DFT results

BaTa6O16 in Amm2 was studied in HSE06, where its calculated energy band gap equals 3.73 eV.